Calculated properties

- triclinic Cs2GeP4O13 (space group P-1): r²SCAN number of electrons in occupied 3p states per P atom 1.1, normalized first moment of the occupied P 3p projected density of states about the VBM -5.54 eV, number of electrons in occupied 2p states per O atom 5.0, normalized first moment of the occupied O 2p projected density of states about the VBM -2.85 eV
- monoclinic C9H14O5 (space group P21): r2SCAN+rVV10 DOS effective mass md* of the conduction band 18 m_0, 300 K effective density of conduction-band states NC 1.9e+21 cm⁻³, energy separation to the next conduction band 0.00 eV, hole mass 28 m_0, DOS effective mass m*_DOS (holes) 18 m_0, valence band effective density of states Nv at 300 K 2e+21 cm⁻³